First-principles data

When ordered Mg₀.₅Zn₀.₅Te (space group R3m) is calculated with r²SCAN+rVV10 and r²SCAN (remark: signs depend on the cell's orientation), the piezoelectric modulus e15 is -0.05 C/m², the piezoelectric modulus e22 is -0.02 C/m², the piezoelectric modulus e31 is -0.04 C/m² and the piezoelectric modulus e33 is 0.04 C/m².
We ran r²SCAN+rVV10 and r²SCAN on ordered Ba₀.₅Ca₀.₅As (space group P6̄m2) (remark: signs depend on the cell's orientation) and found that its piezoelectric modulus e22 is -0.06 C/m².
We ran r²SCAN on La2Ag2O2SeS (space group P4mm) (remark: signs depend on the cell's orientation) and found that its piezoelectric modulus e15 is 0.20 C/m², its piezoelectric modulus e31 is 0.06 C/m² and its piezoelectric modulus e33 is 0.06 C/m².
When NbOI₂ (niobium oxide diiodide) (space group C2) is calculated with r²SCAN+rVV10 and r²SCAN (remark: signs depend on the cell's orientation), the piezoelectric modulus e14 is -0.02 C/m², the piezoelectric modulus e16 is 0.02 C/m², the piezoelectric modulus e21 is -0.03 C/m², the piezoelectric modulus e22 is 5.31 C/m², the piezoelectric modulus e23 is -0.10 C/m² and the piezoelectric modulus e25 is 0.02 C/m².
We ran r²SCAN on MgTi₂O₅ (magnesium dititanate) (space group P2₁) (remark: signs depend on the cell's orientation) and found that its piezoelectric modulus e34 is -0.03 C/m² and its piezoelectric modulus e36 is 0.09 C/m².
When GaInZnTeS₃ (space group P1) is calculated with r²SCAN+rVV10 and r²SCAN (remark: signs depend on the cell's orientation), the piezoelectric modulus e21 is 0.07 C/m², the piezoelectric modulus e22 is 0.06 C/m², the piezoelectric modulus e23 is 0.06 C/m², the piezoelectric modulus e24 is -0.10 C/m², the piezoelectric modulus e25 is -0.17 C/m² and the piezoelectric modulus e26 is 0.03 C/m².
We ran r²SCAN+rVV10 and r²SCAN on orthorhombic silicon phosphide (remark: signs depend on the cell's orientation) and found that its piezoelectric modulus e15 is 0.01 C/m², its piezoelectric modulus e24 is 0.02 C/m², its piezoelectric modulus e31 is 0.00 C/m², its piezoelectric modulus e32 is 0.00 C/m² and its piezoelectric modulus e33 is 0.03 C/m².
When MgNiFe4O8 (space group R3m) is calculated with r²SCAN+U and HSE06 (remark: signs depend on the cell's orientation), the piezoelectric modulus e15 is -0.11 C/m², the piezoelectric modulus e22 is 0.24 C/m², the piezoelectric modulus e31 is -0.10 C/m² and the piezoelectric modulus e33 is 0.36 C/m².
When Al₂CO (aluminum monoxycarbide) (space group I4̄2d) is calculated with r²SCAN (remark: signs depend on the cell's orientation), the piezoelectric modulus e14 is -0.21 C/m² and the piezoelectric modulus e36 is -0.16 C/m².
When V₅MgO₁₀ (space group P1) is calculated with r²SCAN+U and HSE06 (remark: signs depend on the cell's orientation), the piezoelectric modulus e21 is 0.37 C/m², the piezoelectric modulus e22 is 0.64 C/m², the piezoelectric modulus e23 is 0.33 C/m², the piezoelectric modulus e24 is -0.17 C/m², the piezoelectric modulus e25 is 0.02 C/m² and the piezoelectric modulus e26 is 0.21 C/m².
We ran r²SCAN on BeSiP₂ (space group I4̄2d) (remark: signs depend on the cell's orientation) and found that its piezoelectric modulus e14 is -0.18 C/m² and its piezoelectric modulus e36 is -0.15 C/m².
We ran r²SCAN on Cu₂C₅NH₄SBr (space group Pc) (remark: signs depend on the cell's orientation) and found that its piezoelectric modulus e11 is 0.10 C/m², its piezoelectric modulus e12 is -0.13 C/m², its piezoelectric modulus e13 is 0.00 C/m², its piezoelectric modulus e15 is 0.00 C/m², its piezoelectric modulus e24 is 0.00 C/m² and its piezoelectric modulus e26 is 0.01 C/m².
When Al₂Sr₂GeO₇ (space group P2₁) is calculated with r²SCAN (remark: signs depend on the cell's orientation), the piezoelectric modulus e14 is -0.02 C/m², the piezoelectric modulus e16 is 0.03 C/m², the piezoelectric modulus e21 is -0.03 C/m², the piezoelectric modulus e22 is -0.04 C/m², the piezoelectric modulus e23 is -0.09 C/m² and the piezoelectric modulus e25 is 0.27 C/m².
We ran r²SCAN on Zr3O3N2 (space group Cm) (remark: signs depend on the cell's orientation) and found that its piezoelectric modulus e11 is 0.18 C/m², its piezoelectric modulus e12 is 0.36 C/m², its piezoelectric modulus e13 is 0.06 C/m², its piezoelectric modulus e15 is -0.01 C/m², its piezoelectric modulus e24 is 0.09 C/m² and its piezoelectric modulus e26 is 0.14 C/m².
We ran r²SCAN on In₂CdGeN₄ (space group I4̄2m) (remark: signs depend on the cell's orientation) and found that its piezoelectric modulus e14 is -0.65 C/m² and its piezoelectric modulus e36 is -0.55 C/m².
We ran r²SCAN on ZnS (zinc sulfide) (space group P3m1) (remark: signs depend on the cell's orientation) and found that its piezoelectric modulus e15 is 0.08 C/m², its piezoelectric modulus e22 is -0.04 C/m², its piezoelectric modulus e31 is 0.09 C/m² and its piezoelectric modulus e33 is -0.16 C/m².
We ran r²SCAN on Mg₂BiSbO₆ (space group R3) (remark: signs depend on the cell's orientation) and found that its piezoelectric modulus e11 is -0.18 C/m², its piezoelectric modulus e14 is 0.15 C/m², its piezoelectric modulus e15 is -0.32 C/m², its piezoelectric modulus e22 is -0.20 C/m², its piezoelectric modulus e31 is 0.54 C/m² and its piezoelectric modulus e33 is 0.01 C/m².
We ran r²SCAN on ZrZnCa₂S₅ (space group Cmc2₁) (remark: signs depend on the cell's orientation) and found that its piezoelectric modulus e15 is 0.13 C/m², its piezoelectric modulus e24 is 0.05 C/m², its piezoelectric modulus e31 is 0.28 C/m², its piezoelectric modulus e32 is 0.51 C/m² and its piezoelectric modulus e33 is 0.48 C/m².
We ran r²SCAN on Al(OH)3 (space group P212121) (remark: signs depend on the cell's orientation) and found that its piezoelectric modulus e14 is -0.14 C/m², its piezoelectric modulus e25 is 0.00 C/m² and its piezoelectric modulus e36 is -0.04 C/m².
We ran r²SCAN on CaO₂ (calcium peroxide) (space group Pna2₁) (remark: signs depend on the cell's orientation) and found that its piezoelectric modulus e15 is -0.02 C/m², its piezoelectric modulus e24 is -0.12 C/m², its piezoelectric modulus e31 is -0.04 C/m², its piezoelectric modulus e32 is -0.03 C/m² and its piezoelectric modulus e33 is -0.29 C/m².
When V₃MgO₆ (space group P1) is calculated with r²SCAN+U and HSE06 (remark: signs depend on the cell's orientation), the piezoelectric modulus e21 is 0.22 C/m², the piezoelectric modulus e22 is -0.16 C/m², the piezoelectric modulus e23 is 0.21 C/m², the piezoelectric modulus e24 is 0.31 C/m², the piezoelectric modulus e25 is 0.12 C/m² and the piezoelectric modulus e26 is -0.30 C/m².
We ran r²SCAN and HSE06 on Al3Sn(BO3)4 (space group R32) (remark: signs depend on the cell's orientation) and found that its piezoelectric modulus e11 is -0.04 C/m² and its piezoelectric modulus e14 is -0.11 C/m².
We ran r²SCAN+rVV10 and r²SCAN on Se₂S (space group P2₁) (remark: signs depend on the cell's orientation) and found that its piezoelectric modulus e34 is 0.06 C/m² and its piezoelectric modulus e36 is 0.05 C/m².
We ran r²SCAN on Al₃YCaO₇ (space group P2₁) (remark: signs depend on the cell's orientation) and found that its piezoelectric modulus e34 is 0.00 C/m² and its piezoelectric modulus e36 is 0.95 C/m².